Calculated properties

Crystal  Space group  Theory  Mean atomic volume [Å^3/atom]
SnCu2  I4/mmm  PBE  16.1
AsIrRb  P4/nmm  r2SCAN  31.0
CaAl2Si2-type As2BaMg2  -  PBEsol  26.5
RuAl3Si2  I4cm  r2SCAN  15.5